Calculations on rhombohedral NbHPo$_2$ [R3m, #160] with r²SCAN shifted to the HSE06 gap+SOC yield a calculated absorption onset energy minus bandgap of 0.40 eV, a direct optical absorption onset E$_{onset}$ at 10 μm⁻¹ of 1.59 eV, a direct absorption coefficient at 589 nm of 34 per μm and an ideal PCE at 0.5 μm absorber thickness (direct transitions only) of 19.8 %.